Calculated properties

With DFT (r2SCAN), we obtain for Pt<sub>2</sub>Co<sub>2</sub>GeSi<sub>3</sub> (Pm, monoclinic) a lattice parameter along the a axis of 5.311 angstrom, a cell length b of 3.417 angstrom, a cell length c of 5.956 angstrom, a density of 10.21 g/cc, a nearest-neighbor distance averaged over all atoms of 2.320 angstrom and a conventional-cell β of 90.13 deg.

Calculations on Mn<sub>3</sub>Co<sub>8</sub>Si<sub>5</sub> (Pm-3m, cubic) with DFT (r2SCAN) yield a free-carrier plasma frequency of 3.69 eV, a √⟨v_F²⟩ of 5.36 ×10⁵ m/s, a resistivity–mean free path product (ρλ) of 20.7 ×10⁻¹⁶ Ω m² and a spin polarization of the current of 100 %.

Calculations on Zr3Mo2 (R-3m) with hybrid DFT (HSE06) yield a mean density of states in a window of roughly ±0.2 eV centred on E<sub>F</sub> of 0.654 states/eV per atom.

With DFT (r2SCAN), we obtain for the 99Ru Mössbauer spectrum of HfTiMnRu (F-43m) a ruthenium isomer shift referenced to metallic ruthenium of 0.09 mm/s and a Ru quadrupole interaction eQV_zz of 0.00 mm/s.

Calculations on MgHf<sub>2</sub>Zr (P4mm, tetragonal) with DFT (r2SCAN) yield an unsigned quadrupole coupling constant (QCC) of Zr of 2.39 MHz and a highest ν<sub>NQR</sub>(Zr) of 0.717 MHz.

Calculations on K<sub>3</sub>Si(NO<sub>3</sub>)F<sub>6</sub> (P6<sub>3</sub>/mmc, hexagonal) with DFT (r2SCAN) yield an average volume per atom of 14 Å^3/atom.

Calculations on the Y<sub>2</sub>BiO<sub>2</sub>(101)/MgTe(10-10) interface with r2SCAN+rVV10 with HSE06 band edges (remark: this method failed a lab check: a barrier's change between two metals on one substrate) yield an electron barrier height of 1.93 eV and a hole barrier height of 1.19 eV.

With r2SCAN+rVV10, we obtain for cubic barium chloride(111) a surface ionisation energy of 7.5 eV.

With r2SCAN+SOC, we obtain for La2AgP2O (C2/m) (remark: The undoped crystal's own electrons and holes change the coefficient by 10 μV/K or more up to 10¹⁹ per cm³ at 600 K and up to 10²⁰ at 900 K, and the second set's often at heavier doping and lower temperature too. Those values hang on the gap, and on giving electrons and holes the same relaxation time. r2SCAN usually makes a gap too narrow. HSE06 gives these bands a gap of 0.57 eV) an undoped Seebeck coefficient along the best-conducting direction at 300 K of -349 μV K⁻¹, an undoped Seebeck coefficient along the best-conducting direction at 600 K of 144 μV K⁻¹, an undoped Seebeck coefficient along the best-conducting direction at 900 K of 114 μV K⁻¹, an intrinsic Seebeck coefficient along the second most conductive axis at 300 K of 226 μV K⁻¹, an intrinsic Seebeck coefficient along the second most conductive axis at 600 K of -160 μV K⁻¹ and an intrinsic Seebeck coefficient along the second most conductive axis at 900 K of -87 μV K⁻¹.

With DFT (r2SCAN), we obtain for AgClF (C2/c) an electron DOS effective mass of 1.3 m₀, an effective density of states at the conduction band edge at 300 K of 3.8e+19 cm⁻³, an energy separation to the next conduction band of the same spin of 0.00 eV, a valence-band hole effective mass of 0.63 m₀, a hole DOS mass m<sub>dh</sub> of 1.6 m₀ and a N<sub>v</sub> at 300 K of 5.2e+19 cm⁻³.

With r2SCAN+rVV10, we obtain for P63/m Ti3Se4(11-20) on P212121 BaGeO3(001) (remark: this method failed a lab check: work of separation) an ideal work of separation (W<sub>sep</sub>) of 0.58 J/m2.

Calculations on electrons in anti-CdCl2-type Cs2O (R-3m) with HSE06+SOC yield a maximum power factor divided by relaxation time at 300 K of 2.5 ×10¹⁰ W/(m K² s), a maximum power factor divided by relaxation time at 600 K of 6.9 ×10¹⁰ W/(m K² s) and a maximum power factor divided by relaxation time at 900 K of 12 ×10¹⁰ W/(m K² s).

With PET-OMat-S (machine-learned potential), we obtain for Ag2HgSiS2Se2 (Fmm2) a wavenumber of the lowest-lying optical phonon at the Brillouin zone centre (negative if imaginary) of 18.43 1/cm.

Calculations on C<sub>9</sub>H<sub>14</sub>Br<sub>4</sub> (P-1, triclinic) with r2SCAN+rVV10 yield an energy separation ΔE to the next valence band of 0.00 eV.

With r2SCAN+rVV10, we obtain for the neutral Va<sub>C</sub> defect in C<sub>7</sub>H<sub>17</sub>EuO<sub>11</sub> (P-1, triclinic) (site 2i at 0.28 0.61 0.2, C-rich) an energy of formation with atoms fixed at their unrelaxed positions of 8.14 eV and a Δμ<sub>tot</sub> of 0.0 μ_B.

With hybrid DFT (HSE06), we obtain for a thin (110)-oriented layer of Cu<sub>8</sub>Sb (about 11 Å thick) a computed band gap E<sub>g</sub> of 0.0 eV.

With r2SCAN+rVV10 with HSE06 band edges, we obtain for cubic CdS(110) on top of Pb<sub>2</sub>O<sub>3</sub>(10-1) a VBM of CdS relative to Pb<sub>2</sub>O<sub>3</sub> of -0.139 eV and a CBM of CdS relative to Pb<sub>2</sub>O<sub>3</sub> of -0.0162 eV.

With Boltzmann equation in PET-MAD, on a structure that the potential relaxed and DFT didn't, we obtain for TlZn<sub>4</sub>TaO<sub>7</sub> (P6<sub>3</sub>mc, hexagonal) (temperature: 300) a direction-averaged lattice thermal conductivity at 300 K from the phonon BTE with a machine-learning interatomic potential of 4.05 W/(m K), a largest principal value of the lattice thermal conductivity tensor at 300 K (machine learning interatomic potential, phonon BTE) of 4.36 W/(m K), a smallest principal value of the MLIP-based BTE lattice thermal conductivity tensor at 300 K of 3.44 W/(m K), a κ<sub>L</sub>,max/κ<sub>L</sub>,min at 300 K (MLIP, BTE) of 1.27, an isotopically pure mean κ<sub>L</sub> at 300 K (MLIP, BTE) of 4.14 W/(m K) and a mean relative phonon linewidth at 300 K (BTE, machine-learning potential) of 1.82 %.

With hybrid DFT (HSE06), we obtain for WIr(110) (P4/mmm, tetragonal) (11.7 Å film) a mean density of states in a window of roughly ±0.2 eV centred on E<sub>F</sub> of 0.474 states/eV per atom.

With DFT (r2SCAN), we obtain for LaMg<sub>2</sub>Ag<sub>2</sub>Sn<sub>2</sub> (R-3m, rhombohedral) an average partial charge on lanthanum by Bader partitioning of 1.43 e, an average partial charge on magnesium by Bader partitioning of 1.53 e, an average partial charge on silver by Bader partitioning of -1.07 e and an average partial charge on tin by Bader partitioning of -1.18 e.

Calculations on CrFeAl4 (P4/mmm) with DFT (r2SCAN) yield a largest on-site spin moment (sphere-integrated) of 2.07 μ_B.

Calculations on SrV2O5 (Pmmn) with r2SCAN+U yield a u<sub>rms</sub>(Sr) along a at 298 K of 0.070 angstrom, an rms displacement u<sub>rms</sub> of Sr along [010] at T = 298 K of 0.098 angstrom, a root mean square atomic displacement (Sr, ∥ c, 298 K) of 0.095 angstrom, a u<sub>rms</sub>(V) along a at 298 K of 0.061 angstrom, an rms displacement u<sub>rms</sub> of V along [010] at T = 298 K of 0.064 angstrom and a root mean square atomic displacement (V, ∥ c, 298 K) of 0.090 angstrom.

With r2SCAN+D3(BJ), we obtain for BiTaTe<sub>4</sub> (C2/m, monoclinic) an average volume per atom of 32 Å^3/atom.

Calculations on NbZn<sub>13</sub> (C2/m, monoclinic) with DFT (r2SCAN) yield an unscreened Drude plasma frequency ħω_p of 3.49 eV, a lowest principal unscreened plasma frequency of 2.94 eV, a lowest-energy plasmon of 13.42 eV, a Q<sub>LSP</sub> (−ε′/ε″) at 633 nm of 0.08, an α<sub>s</sub> (opaque sample) of 36 % and a visible light transmittance of a 10 nm film of 14 %.

Calculations on C10H20MnO12 (P-1) with r2SCAN+U+rVV10 yield an onset of opposite-spin states below the top of the valence band of 0.02 eV and an energy separation between the spin-up and spin-down conduction band minima of 0.00 eV.

Calculations on the (105) surface of ThRu2Si2 (I4/mmm) with DFT (r2SCAN) yield a specific surface energy of 1.9 J/m2.

Calculations on Ga on Hf's site in amorphous HfO2 (mean over sites) with hybrid DFT (HSE06) (remark: this method missed its lab check; a learned potential made the glass) yield an unrelaxed charge transition level from E<sub>VBM</sub>, 0 → -1 in the 0 geometry of 2.82 eV, an energy separation from the vertical 0 → -1 level up to the conduction band edge of 2.80 eV, an unrelaxed charge transition level from E<sub>VBM</sub>, -2 → -1 in the -2 geometry of 2.98 eV, an energy separation from the vertical -2 → -1 level up to the conduction band edge of 2.65 eV, an unrelaxed charge transition level from E<sub>VBM</sub>, -2 → -3 in the -2 geometry of 5.46 eV and an energy separation from the vertical -2 → -3 level up to the conduction band edge of 0.17 eV.

Calculations on SiP2N4S (P21) with r2SCAN+rVV10 yield a density of 2.87 g/cc, an E<sub>hull</sub> (compound itself excluded from the hull) of 45 meV atom⁻¹ and a cohesive energy per atom of 4.90 eV/atom.

With r2SCAN+rVV10, we obtain for K4Tb3ErS8 (R-3m) an energy above the ground-state hull of 1 meV atom⁻¹ and a density of 4.31 g/cc.

Calculations on CuAu<sub>6</sub>Zn<sub>2</sub> (C2/m, monoclinic) with DFT (r2SCAN) yield an average partial charge on copper by Bader partitioning of 0.34 e, an average partial charge on gold by Bader partitioning of -0.28 e and an average partial charge on zinc by Bader partitioning of 0.69 e.

Calculations on Fe<sub>5</sub>Sn (Cmmm, orthorhombic) with r2SCAN+rVV10 yield a largest atom-resolved magnetic moment of 2.85 μ_B, a J<sub>s</sub> of 1.96 T, a magnitude of the spin polarisation P at the Fermi energy of 42 % and an energetic preference for ferromagnetism over the lowest-lying alternative ordering of 102 meV per magnetic atom.

Calculations on Y<sub>2</sub>Au<sub>2</sub>Zn<sub>15</sub> (R-3m, rhombohedral) with DFT (r2SCAN) yield a stiffness coefficient c<sub>11</sub> of 174 GPa, a stiffness coefficient c<sub>12</sub> of 68.2 GPa, a stiffness coefficient c<sub>13</sub> of 60.4 GPa, a stiffness coefficient c<sub>33</sub> of 177 GPa, a stiffness coefficient c<sub>44</sub> of 39.3 GPa and a stiffness coefficient c<sub>14</sub> of -4.2 GPa.